DFT results

MgGeN2 in R3m (+0.5% uniaxial strain along [0001]) was studied in DFT (r2SCAN) (remark: without LO-TO splitting), where its top zone-centre optical mode equals 834 cm⁻¹. ordered Y2Ge0.5Si0.5S in #119 was studied in DFT (r2SCAN), where its spectral reflectance R(λ) at 450 nm equals 35 %, its spectral reflectance R(λ) at 550 nm equals 35 %, its spectral reflectance R(λ) at 633 nm equals 37 % and its spectral reflectance R(λ) at 650 nm equals 38 %. Within DFT (r2SCAN), Ag5Mg6Ge in #10 is found to have a volume per atom of 18.2 Å^3/atom. Au2PtMg3Y3 in #189 was studied in DFT (r2SCAN) (remark: metallic, and in good metals electrons carry most of the heat), where its Pugh's ratio B/G equals 3.65, its longitudinal speed of sound equals 3.78 km/s, its shear wave velocity equals 1.69 km/s, its mean sound speed equals 1.91 km/s, its Debye temperature TD equals 202 K and its κph,min equals 0.50 W/m·K. Within DFT (r2SCAN), Co4Ni15Ge in P4/mmm is found to have a N_3d(EF) of Co in states/(eV·Co atom) of 1.72, a N_3d(EF) of Ni in states/(eV·Ni atom) of 0.77, a N_4s(EF) of Ge in states/(eV·Ge atom) of 0.035 and a N_4p(EF) of Ge in states/(eV·Ge atom) of 0.18. Within DFT (r2SCAN), AlZn3Sr2 in #69 is found to have an unscreened Drude plasma energy of 4.64 eV, a minimum unscreened plasma energy over polarizations of 3.33 eV, a lowest plasmon energy of 2.85 eV, a width of the transparent region above the plasmon frequency of 0.00 eV, a plasmonic figure of merit −ε′/ε″ at 633 nm of 2.3 and a solar absorptance of an opaque sample of 29 %. Ir4Fe in #12 was studied in PET-OMat-S (machine-learned potential), where its volume per atom equals 13.8 Å^3/atom. Within hybrid DFT (HSE06), a defect pair of Hf at the Zr position and Ti at the Zr position in m-ZrO2 is found to have a binding energy Eb (EF at midgap, isolated defects minus complex) of 0.00 eV, a binding energy Eb (EF at the CBM, isolated defects minus complex) of 0.02 eV and a binding energy Eb (neutral pair from neutral constituents, isolated defects minus complex) of 0.00 eV. NpInAgS4 in #74 was studied in DFT (r2SCAN), where its magnitude of the Np spin magnetic moment with spin-orbit coupling equals 2.81 Bohr magnetons. KCe2Cl4F3 in Cmmm was studied in r²SCAN+U, where its electron effective mass equals 24.00 m0. Y2ZrS5 in Pnma (at 300 K) was studied in DFT (r2SCAN), where its 50% quantile of the κL-weighted phonon frequency distribution for a 100 nm grain size equals 66 cm⁻¹ and its 90% quantile of the κL-weighted phonon frequency distribution for a 100 nm grain size equals 167 cm⁻¹. Within r²SCAN+rVV10, Pu2CsCl8 in #123 is found to have a magnitude of the Pu spin magnetic moment with spin-orbit coupling of 4.22 Bohr magnetons and a spin contribution to the total magnetic moment with SOC of 8.69 μB per formula unit. CmSeBr in P21/c was studied in r²SCAN+rVV10 shifted to the HSE06 gap, where its refractive index at 589 nm nearly parallel to a* equals 2.36, its n(589 nm) at 4° from c equals 2.56 and its real part of the refractive index for E ∥ b at 589 nm equals 2.57. Within WC, Sc7ZrAs4 in #121 is found to have a density of states within about 0.4 eV of the Fermi energy of 0.783 states/eV per atom. Within hybrid DFT (HSE06), Zr3Nd4O12 in #2 (remark: 4f levels left out) is found to have a calculated band-gap energy of 5.65 eV. Within hybrid DFT (HSE06), C14H18Cl2HgN2 in #117 is found to have a calculated Eg^dir of 4.35 eV, a calculated band gap with SOC of 4.05 eV and a calculated direct band gap with SOC of 4.30 eV. Within GW (G0W0 from r²SCAN), LiNH2 in P-421m is found to have a calculated band-gap energy of 6.57 eV. Within hybrid DFT (HSE06), a defect pair of Li at the Ga position and Sc at the Ga position in α-GaN is found to have a total magnetisation (charge state -1) of 1 Bohr magnetons and a total magnetisation (charge state -2) of 0 Bohr magnetons. Within DFT (r2SCAN), Cu2YLa2 in #127 is found to have a mean atoms-in-molecules (AIM) charge on La of 1.01 e, a mean atoms-in-molecules (AIM) charge on Y of 0.77 e and a mean atoms-in-molecules (AIM) charge on Cu of -1.40 e. Al at the Sn position in SnTe3O8 in #206 was studied in r²SCAN with HSE06 band edges (remark: further charges may be stable), where its zero-phonon transition energy for electron capture by the q = 0 defect equals 3.67 eV, its Franck–Condon shift for electron capture at charge 0 equals 1.19 eV, its average phonon energy for electron capture in charge state 0 equals 56 meV, its S (Huang–Rhys, lower bound) for e⁻ capture at q = 0 equals 21.2, its classical energy barrier to non-radiative electron capture by the defect in charge state 0 equals 1.30 eV and its photoluminescence peak energy for radiative recombination of a conduction-band electron with the defect in charge state 0 equals 2.48 eV. Within r²SCAN+rVV10, C3H10BaNO9P3 in #2 is found to have an elastic modulus c45 of -3.1 GPa, an elastic modulus c46 of -2.3 GPa and an elastic modulus c56 of 1.6 GPa. Pt3ZrMg2 in #123 was studied in optB86b-vdW (remark: doubtful: it includes the strain energy of another functional's geometry), where its E_form equals -0.91 eV atom⁻¹. TlCdPuTe3 in Cmcm was studied in r²SCAN+rVV10, where its magnetic moment per atom equals 0.83 μB/atom. RbLiPuTe3 in Cmcm was studied in r²SCAN+rVV10, where its me*[001] equals 1.8 m0 and its electron m* (∥ a) equals 4.6 m0. Within HSE06+SOC, electron transport in Al14Ca12O33 in #82 is found to have a thermopower at 300 K for a doping level of 1e+18 cm⁻³ of -411 μV K⁻¹, a thermopower at 300 K for a doping level of 1e+19 cm⁻³ of -220 μV K⁻¹ and a thermopower at 300 K for a doping level of 1e+20 cm⁻³ of -71 μV K⁻¹. Within DFT (r2SCAN), Al10MgO16 in #160 is found to have a mean sound velocity (Debye average) of 6.12 km/s, a max. P-wave velocity VP over all directions of 10.91 km/s, a slowest speed of sound in any crystal direction of 4.33 km/s, an acoustic impedance Z (polycrystal) of 36.2 MRayl and a κ_min (Cahill, 300 K) of 1.68 W/m·K. Within r²SCAN with HSE06 band edges, Sr at the Ag position in AgBi3O10P2 in #1 is found to have a 300 K emission peak width (FWHM) for capture of a VBM hole by the 0 charge state of 0.66 eV. Within vdW-DF3-opt2, Cu2CsSb in #129 is found to have a magnetic moment per atom of 0.00 μB/atom. glassy hafnium aluminum oxynitride (Hf0.82Al0.18O1.535N0.25) was studied in r²SCAN+rVV10 (remark: a learned potential made the glass), where its minimum thermal conductivity at 300 K (Cahill-Pohl model) equals 0.98 W/m·K, its κ_min (Cahill-Pohl, high-T limit) equals 1.1 W/m·K, its longitudinal sound velocity equals 5.18 km/s and its transverse sound velocity vt equals 2.71 km/s. Within DFT (r2SCAN), PtIr2Mg3Gd2La in #38 is found to have an electric field gradient Vzz at Gd of 5.43 ×10²¹ V/m² and an EFG asymmetry (Gd) of 0.93. Within r²SCAN with HSE06 band edges, Ni at the Zn position in BeZn3S4 in #121 (site at 0 0 0, multiplicity 2, Wyckoff letter a) is found to have a (1+/0) donor level above the valence band of 0.45 eV, a (1+/0) donor level below the conduction band of 3.56 eV, a (0/1-) acceptor level above the valence band of 2.32 eV and a (0/1-) acceptor level below the conduction band of 1.68 eV. Al3Ru2NiZr2Hf in #38 was studied in DFT (r2SCAN), where its absorption cross section per unit volume of a small sphere in water from 400 to 700 nm equals 12 μm²/μm³ and its absorption cross section per unit volume of a small sphere in water from 700 to 1350 nm equals 4.1 μm²/μm³.